Calculated properties

| compound | space group | case | theory | remark | result |
|---|---|---|---|---|---|
| AlFe2Mn | P4/mmm, no. 123 | in the unit cell of MnFe2Ga | r2SCAN | doubtful | element-resolved orbital moment for the most magnetic element 0.008 μ_B |
| CoRhMnSi | F-43m, no. 216 | under biaxial strain of -2% in the (001) plane | LDA | - | element-resolved orbital moment for the most magnetic element 0.033 μ_B |
| ZrTa2Fe3 | P4/mmm | - | PBEsol | - | element-resolved orbital moment for the most magnetic element 0.022 μ_B; ν (Hill average) 0.357; longitudinal sound velocity v_l (polycrystalline) 4.971 km s⁻¹; transverse wave speed c_T in a polycrystalline solid 2.343 km s⁻¹; Debye temperature from elastic wave velocities 323.0 K |